Task: estimate the PET-OMat-S (machine-learned potential) result for LiFe$_{6}$Si$_{2}$Ge$_{2}$ (No. 160).
Answer: cell volume V (hexagonal axes) 406.7 Å³ and number of atoms in the cell 33

Q: What does r2SCAN+U give for Cu$_{9}$Cd$_{3}$O$_{16}$ (No. 81)?
A: The cell volume V is 290.9 Å³ and the number of atoms in the cell is 28.

Task: estimate the OFR2 result for Nb5Ga (Cmmm).
Answer: cell volume V (Z = 2) 205.5 Å³ and volume per atom 17.13 Å³

Task: estimate the r2SCAN meta-GGA result for Ba$_{5}$Ru$_{2}$O$_{9}$(O$_{2}$) (No. 15).
Answer: cell volume V 1116 Å³ and number of formula units Z 4

Task: estimate the DFT-LDA result for ScBiSe$_{2}$Te (No. 160).
Answer: cell volume V (hexagonal axes) 401.3 Å³, number of formula units Z 3 and volume per atom 26.76 Å³

Q: What does PET-OMAD-S+D3(BJ) (machine-learned potential) give for anatase HfO$_{2}$?
A: The cell volume V is 163.7 Å³ and the number of atoms in the cell is 12.

Q: What does DFT (PBEsol) give for K$_{2}$NiSe$_{2}$ (No. 71)?
A: The cell volume V (Z = 2) is 249.3 Å³ and the volume per atom is 24.93 Å³.

Task: estimate the r2SCAN meta-GGA result for ScSi$_{3}$ (No. 63).
Answer: cell volume V 266.9 Å³, number of formula units Z 4 and volume per atom 16.68 Å³

Q: What does r2SCAN meta-GGA give for Mg$_{4}$NiPb (No. 71)?
A: The cell volume V (24 atoms) is 501.6 Å³.

Task: estimate the DFT (PBE) result for Cd$_{3}$ZnTeSe$_{3}$ (No. 160).
Answer: cell volume V (hexagonal axes) 712.9 Å³ and number of formula units Z 3

Task: estimate the rVV10 result for PbC2N2S2 (P-1).
Answer: cell volume V (Z = 2) 267.8 Å³

Task: estimate the r2SCAN meta-GGA result for YPt$_{2}$Si (No. 194).
Answer: cell volume V 145.0 Å³ and number of atoms in the cell 8